Computed values

With r²SCAN, we obtain for K8Zn4Ge4O15(O2) (P2_1, #4) a density of 3.80 g/cm³, an energy above competing phases of 24 meV/atom and a cohesive energy of 4.12 eV/atom.

With r²SCAN, we obtain for Y2Ni4GaSn3 (P-4m2, #115) a permittivity at 633 nm (ε1) of -2.7 and a permittivity at 633 nm (ε2) of 12.

Calculations on TiIrBi (F-43m, #216) (under an applied pressure of 2 GPa) with vdW-DF-cx (remark: without LO-TO splitting) yield a highest zone-center phonon of 209 cm-1.

Calculations on BaRuInP (P4/nmm, #129) with r2SCAN+rVV10 yield a reflectance (450 nm) of 39 %, a reflectance (550 nm) of 45 %, a reflectance (633 nm) of 52 % and a reflectance (650 nm) of 53 %.